Computed values

Crystal  Space group  Method  Result
Ba2Sb2O5  P21/c  hybrid DFT (HSE06)  volume of the unit cell (Z = 2) 327.7 Å³
CsUO3Br  P21/m  DFT (r2SCAN)  volume of the unit cell 292.7 Å³; number of atoms in the cell 12
Sn3Ge6Si  R3m  DFT (PBEsol)  volume of the unit cell (hexagonal axes, 30 atoms) 778.0 Å³; volume per atom 25.93 Å³
Ti5Pd  P2/m  PET-OMAD-S (machine-learned potential)  volume of the unit cell 95.74 Å³; number of formula units Z 1
famatinite-type InGa3N4  -  DFT (r2SCAN)  volume of the unit cell 197.2 Å³; number of formula units Z 2
1T-PtS2  P-3m1  r²SCAN+D3(BJ)  volume of the unit cell 55.59 Å³; number of atoms in the cell 3
Na3Ni4F18  R3  r²SCAN+U  volume of the unit cell (hexagonal axes) 936.0 Å³; number of formula units Z 3
Hf2Al2C  R-3m  DFT (PBEsol)  volume of the unit cell (hexagonal axes) 260.8 Å³; number of atoms in the cell 15